{"formula": "Pd4Au", "sg": "Immm", "xc": "r2SCAN meta-GGA", "site moments (Au) [μB]": 0.04}
{"formula": "RhPt2Ag", "sg": "R-3m", "xc": "r2SCAN meta-GGA", "site moments (Rh) [μB]": 0.67, "site moments (Pt) [μB]": 0.18}
{"formula": "Na3Cr2MoO6", "sg": "C2/m", "xc": "r2SCAN+U", "site moments (Cr) [μB]": 2.45, "site moments (Mo) [μB]": -1.71}
{"formula": "Na2MnTi2Te6", "sg": "C2/m", "xc": "r2SCAN+rVV10", "site moments (Mn) [μB]": 4.27, "site moments (Ti) [μB]": 0.34}
{"formula": "Co2B", "sg": "Pnma", "xc": "r2SCAN meta-GGA", "site moments (B) [μB]": -0.09}
{"formula": "UNb3O10", "sg": "Fddd", "xc": "r2SCAN+U", "site moments (U) [μB]": 0.77}
{"formula": "Sc6NiRh2", "sg": "Fmmm", "xc": "r2SCAN meta-GGA", "site moments (Ni) [μB]": 0.49, "site moments (Rh) [μB]": 0.16}
{"formula": "Cr3V(PO4)6", "sg": "P1", "xc": "r2SCAN+U", "site moments (V) [μB]": 0.05}